First-principles data

According to Eliashberg theory (on r²SCAN's linear response, with PBEsol's spin-orbit correction), Sn4SbSe7 (P-3m1, No. 164) (spin-orbit: if heavy) has an isotropic Eliashberg Tc (r2SCAN, SOC-corrected where applicable) of 8.2 K, an anisotropic Migdal–Eliashberg critical temperature Tc (r²SCAN, SOC-corrected where applicable) of 8.7 K, an electron-phonon mass enhancement parameter λ of 1.58, a logarithmically averaged phonon energy ħω_log of 6.0 meV, a Sommerfeld coefficient γ (r2SCAN, SOC-corrected where applicable) of 42.21 mJ/(mol K²) and a clean-limit London penetration depth (r2SCAN, with any spin-orbit correction) of 157 nm.

According to isotropic Eliashberg theory in r²SCAN, YScZrB6 (P6mm, No. 183) (spin-orbit: if heavy) has an isotropic Eliashberg Tc (r2SCAN, SOC-corrected where applicable) of 0.1 K.